Calculated properties

At the r2SCAN meta-GGA level, Sc₃SiC (space group Pm3̄m) shows a net moment per formula unit of 0.00 μB.
According to r2SCAN meta-GGA, Ge₂O₃S (space group C2) has a net moment per formula unit of 0.00 μB.